DFT results

* ZnSi4P4Br2 in P-3m1: r²SCAN+rVV10 cell volume V 238.4 Å³, number of atoms in the cell 11, volume per atom 21.67 Å³
* K2CuF4 in P21/c: r²SCAN+rVV10 cell volume V (14 atoms) 218.7 Å³
* HfGe2SiO8 in P3: CHGNet 0.3.0 (machine-learned potential) conventional cell volume 232.3 Å³, number of formula units Z 1
* Na3Fe5O9 in P21: r²SCAN+U unit cell volume (34 atoms) 476.3 Å³
* Fe₃Ni₈ in P4/mmm: r2SCAN cell volume 478.7 Å³, number of atoms in the cell 44
* MnMoN₂ in P6̄m2: PBE (remark: not the ground state) cell volume V 38.28 Å³, number of atoms in the cell 4, volume per atom 9.571 Å³
* cubic perovskite caesium calcium chloride in Pm3̄m: r²SCAN+rVV10 unit cell volume (Z = 1) 154.6 Å³
* AuAg in Pmmn: PET-OMAD-S (machine-learned potential) unit-cell volume (Z = 2) 67.10 Å³, volume per atom 16.78 Å³
* SrMgAsH in P3m1: PBEsol (remark: doubtful: it relaxed to a cell whose proportions differ from the given one's by over 8%) volume of the unit cell (4 atoms) 76.13 Å³
* KTiF₃ in I4/mcm: r²SCAN+rVV10 conventional cell volume (Z = 4) 287.4 Å³, volume per atom 14.37 Å³
* WPO5 in Pnma: PBEsol unit cell volume 397.0 Å³, number of formula units Z 4, volume per atom 14.18 Å³
* KAu₃S₂ in P3̄m1: r²SCANh volume of the unit cell 165.0 Å³, number of atoms in the cell 6
* A15 Ta₃Sn: LDA volume of the conventional unit cell 143.4 Å³, number of atoms in the cell 8
* ThTiO₄ in I4₁/a: PBEsol unit cell volume 308.2 Å³, number of formula units Z 4
* Heusler Mn2VAl in Fm-3m: r2SCAN (remark: doubtful) cell volume V 222.9 Å³, number of formula units Z 4, volume per atom 13.93 Å³
* SrPdH₄ in Immm: PBEsol unit cell volume (12 atoms) 142.0 Å³